DFT results

compound, symmetry, system, theory, remark, result
monoclinic lithium metatitanate, -, p-type carriers, HSE06 with spin–orbit coupling, -, thermopower at 600 K for a doping level of 1e+18 cm⁻³ 790 uV/K; thermopower at 600 K for a doping level of 1e+19 cm⁻³ 592 uV/K; thermopower at 600 K for a doping level of 1e+20 cm⁻³ 394 uV/K; thermopower at 600 K for a doping level of 1e+21 cm⁻³ 204 uV/K
In2Se3, Imm2, holes, HSE06 with spin–orbit coupling, -, thermopower at 600 K for a doping level of 1e+18 cm⁻³ 639 uV/K; thermopower at 600 K for a doping level of 1e+19 cm⁻³ 440 uV/K; thermopower at 600 K for a doping level of 1e+20 cm⁻³ 243 uV/K; thermopower at 600 K for a doping level of 1e+21 cm⁻³ 68 uV/K
S3SeSn3, P21/m, p-type carriers, r2SCAN with spin–orbit coupling, "The undoped crystal's own electrons and holes change the coefficient by 10 μV/K or more up to 10¹⁹ per cm³ at 300 K, up to 10²⁰ at 600 K and up to 10²⁰ at 900 K, and the second set's often at heavier doping and lower temperature too. Those values, of which some even have their sign reversed, hang on the overlap, and on giving electrons and holes the same relaxation time. r2SCAN can close a real gap. HSE06 gives these bands a gap of 0.20 eV", thermopower at 600 K for a doping level of 1e+18 cm⁻³ 11 uV/K; thermopower at 600 K for a doping level of 1e+19 cm⁻³ 27 uV/K; thermopower at 600 K for a doping level of 1e+20 cm⁻³ 81 uV/K; thermopower at 600 K for a doping level of 1e+21 cm⁻³ 22 uV/K
trechmannite (AgAsS2), -, conduction-band electrons, r2SCAN with spin–orbit coupling, -, thermopower at 600 K for a doping level of 1e+18 cm⁻³ -712 uV/K; thermopower at 600 K for a doping level of 1e+19 cm⁻³ -514 uV/K; thermopower at 600 K for a doping level of 1e+20 cm⁻³ -314 uV/K; thermopower at 600 K for a doping level of 1e+21 cm⁻³ -102 uV/K
Ge2MgO5, C2/c, p-type carriers, HSE06 with spin–orbit coupling, -, thermopower at 600 K for a doping level of 1e+18 cm⁻³ 792 uV/K; thermopower at 600 K for a doping level of 1e+19 cm⁻³ 594 uV/K; thermopower at 600 K for a doping level of 1e+20 cm⁻³ 396 uV/K; thermopower at 600 K for a doping level of 1e+21 cm⁻³ 205 uV/K
NASICON-type silver zirconium phosphate, -, conduction-band electrons, r2SCAN with spin–orbit coupling, "The electrons are so heavy that they may hop rather than move in bands, which the calculation assumes", thermopower at 600 K for a doping level of 1e+18 cm⁻³ -776 uV/K; thermopower at 600 K for a doping level of 1e+19 cm⁻³ -577 uV/K; thermopower at 600 K for a doping level of 1e+20 cm⁻³ -380 uV/K; thermopower at 600 K for a doping level of 1e+21 cm⁻³ -187 uV/K
schiavinatoite (BNbO4), -, conduction-band electrons, HSE06 with spin–orbit coupling, -, thermopower at 600 K for a doping level of 1e+18 cm⁻³ -826 uV/K; thermopower at 600 K for a doping level of 1e+19 cm⁻³ -627 uV/K; thermopower at 600 K for a doping level of 1e+20 cm⁻³ -429 uV/K; thermopower at 600 K for a doping level of 1e+21 cm⁻³ -231 uV/K
CdPSb, C2, conduction-band electrons, r2SCAN with spin–orbit coupling, "The undoped crystal's own electrons and holes change the coefficient by 10 μV/K or more up to 10¹⁸ per cm³ at 600 K and up to 10¹⁹ at 900 K, and the second set's often at heavier doping and lower temperature too. Those values hang on the gap, and on giving electrons and holes the same relaxation time. r2SCAN usually makes a gap too narrow. HSE06 gives these bands a gap of 0.69 eV", thermopower at 600 K for a doping level of 1e+18 cm⁻³ -371 uV/K; thermopower at 600 K for a doping level of 1e+19 cm⁻³ -266 uV/K; thermopower at 600 K for a doping level of 1e+20 cm⁻³ -116 uV/K
barium oxychloride, P63mc, p-type carriers, r2SCAN with spin–orbit coupling, "The holes are so heavy that they may hop rather than move in bands, which the calculation assumes", thermopower at 600 K for a doping level of 1e+18 cm⁻³ 797 uV/K; thermopower at 600 K for a doping level of 1e+19 cm⁻³ 599 uV/K; thermopower at 600 K for a doping level of 1e+20 cm⁻³ 400 uV/K; thermopower at 600 K for a doping level of 1e+21 cm⁻³ 199 uV/K
W3Se2S4, P3m1, electrons, r2SCAN with spin–orbit coupling, "The undoped crystal's own electrons and holes change the coefficient by 10 μV/K or more up to 10¹⁸ per cm³ at 900 K, and the second set's often at heavier doping and lower temperature too. Those values hang on the gap, and on giving electrons and holes the same relaxation time. r2SCAN usually makes a gap too narrow. HSE06 gives these bands a gap of 1.06 eV", thermopower at 600 K for a doping level of 1e+18 cm⁻³ -611 uV/K; thermopower at 600 K for a doping level of 1e+19 cm⁻³ -415 uV/K; thermopower at 600 K for a doping level of 1e+20 cm⁻³ -224 uV/K; thermopower at 600 K for a doping level of 1e+21 cm⁻³ -91 uV/K
Ba2ScGaO5, Imma, electrons, r2SCAN with spin–orbit coupling, -, thermopower at 600 K for a doping level of 1e+18 cm⁻³ -524 uV/K; thermopower at 600 K for a doping level of 1e+19 cm⁻³ -328 uV/K; thermopower at 600 K for a doping level of 1e+20 cm⁻³ -149 uV/K; thermopower at 600 K for a doping level of 1e+21 cm⁻³ -42 uV/K
H6Na3Rh, Pnma, conduction-band electrons, HSE06 with spin–orbit coupling, -, thermopower at 600 K for a doping level of 1e+18 cm⁻³ -594 uV/K; thermopower at 600 K for a doping level of 1e+19 cm⁻³ -397 uV/K; thermopower at 600 K for a doping level of 1e+20 cm⁻³ -208 uV/K; thermopower at 600 K for a doping level of 1e+21 cm⁻³ -67 uV/K
C12H6N4O2Zn, Pc, holes, r2SCAN with spin–orbit coupling, -, thermopower at 600 K for a doping level of 1e+18 cm⁻³ 660 uV/K; thermopower at 600 K for a doping level of 1e+19 cm⁻³ 462 uV/K; thermopower at 600 K for a doping level of 1e+20 cm⁻³ 265 uV/K; thermopower at 600 K for a doping level of 1e+21 cm⁻³ 82 uV/K
sodium zinc orthosilicate, Pc, conduction-band electrons, r2SCAN with spin–orbit coupling, -, thermopower at 600 K for a doping level of 1e+18 cm⁻³ -477 uV/K; thermopower at 600 K for a doping level of 1e+19 cm⁻³ -282 uV/K; thermopower at 600 K for a doping level of 1e+20 cm⁻³ -112 uV/K
rhombohedral sodium hexafluoroarsenate, -, conduction-band electrons, r2SCAN with spin–orbit coupling, -, thermopower at 600 K for a doping level of 1e+18 cm⁻³ -578 uV/K; thermopower at 600 K for a doping level of 1e+19 cm⁻³ -381 uV/K; thermopower at 600 K for a doping level of 1e+20 cm⁻³ -193 uV/K; thermopower at 600 K for a doping level of 1e+21 cm⁻³ -59 uV/K
BiCa4NTe, Cmcm, conduction-band electrons, HSE06 with spin–orbit coupling, -, thermopower at 600 K for a doping level of 1e+18 cm⁻³ -451 uV/K; thermopower at 600 K for a doping level of 1e+19 cm⁻³ -258 uV/K; thermopower at 600 K for a doping level of 1e+20 cm⁻³ -97 uV/K
AlKO12P4, C2/m, p-type carriers, HSE06 with spin–orbit coupling, "The holes are so heavy that they may hop rather than move in bands, which the calculation assumes", thermopower at 600 K for a doping level of 1e+18 cm⁻³ 744 uV/K; thermopower at 600 K for a doping level of 1e+19 cm⁻³ 546 uV/K; thermopower at 600 K for a doping level of 1e+20 cm⁻³ 347 uV/K; thermopower at 600 K for a doping level of 1e+21 cm⁻³ 148 uV/K
TbAgPb, P63mc, electrons, HSE06, -, thermopower at 600 K for a doping level of 1e+18 cm⁻³ -22 uV/K; thermopower at 600 K for a doping level of 1e+19 cm⁻³ -22 uV/K; thermopower at 600 K for a doping level of 1e+20 cm⁻³ -23 uV/K; thermopower at 600 K for a doping level of 1e+21 cm⁻³ -24 uV/K
ordered Cd0.5Zn0.5Te0.5Se0.5, I212121, conduction-band electrons, r2SCAN with spin–orbit coupling, -, thermopower at 600 K for a doping level of 1e+18 cm⁻³ -303 uV/K; thermopower at 600 K for a doping level of 1e+19 cm⁻³ -132 uV/K; thermopower at 600 K for a doping level of 1e+20 cm⁻³ -44 uV/K
PtTaTe5, Cmcm, p-type carriers, r2SCAN with spin–orbit coupling, "The undoped crystal's own electrons and holes change the coefficient by 10 μV/K or more up to 10²¹ per cm³ at 300 K, up to 10²¹ at 600 K and up to 10²¹ at 900 K, and the second set's often at heavier doping and lower temperature too. Those values, of which some even have their sign reversed, hang on the overlap, and on giving electrons and holes the same relaxation time. r2SCAN can close a real gap", thermopower at 600 K for a doping level of 1e+18 cm⁻³ 7 uV/K; thermopower at 600 K for a doping level of 1e+19 cm⁻³ 7 uV/K; thermopower at 600 K for a doping level of 1e+20 cm⁻³ 7 uV/K; thermopower at 600 K for a doping level of 1e+21 cm⁻³ -1 uV/K
B4O11Sc2Sr2, P-1, conduction-band electrons, r2SCAN with spin–orbit coupling, "The electrons are so heavy that they may hop rather than move in bands, which the calculation assumes", thermopower at 600 K for a doping level of 1e+18 cm⁻³ -791 uV/K; thermopower at 600 K for a doping level of 1e+19 cm⁻³ -593 uV/K; thermopower at 600 K for a doping level of 1e+20 cm⁻³ -394 uV/K; thermopower at 600 K for a doping level of 1e+21 cm⁻³ -195 uV/K
strontium metatantalate, P-31m, conduction-band electrons, r2SCAN with spin–orbit coupling, -, thermopower at 600 K for a doping level of 1e+18 cm⁻³ -805 uV/K; thermopower at 600 K for a doping level of 1e+19 cm⁻³ -607 uV/K; thermopower at 600 K for a doping level of 1e+20 cm⁻³ -410 uV/K; thermopower at 600 K for a doping level of 1e+21 cm⁻³ -222 uV/K
B4Bi2O10Sr, P-1, conduction-band electrons, r2SCAN with spin–orbit coupling, "The electrons are so heavy that they may hop rather than move in bands, which the calculation assumes", thermopower at 600 K for a doping level of 1e+18 cm⁻³ -724 uV/K; thermopower at 600 K for a doping level of 1e+19 cm⁻³ -526 uV/K; thermopower at 600 K for a doping level of 1e+20 cm⁻³ -327 uV/K; thermopower at 600 K for a doping level of 1e+21 cm⁻³ -120 uV/K
HfV2O7, Pa-3, holes, r2SCAN with spin–orbit coupling, "The holes are so heavy that they may hop rather than move in bands, which the calculation assumes", thermopower at 600 K for a doping level of 1e+18 cm⁻³ 810 uV/K; thermopower at 600 K for a doping level of 1e+19 cm⁻³ 612 uV/K; thermopower at 600 K for a doping level of 1e+20 cm⁻³ 413 uV/K; thermopower at 600 K for a doping level of 1e+21 cm⁻³ 211 uV/K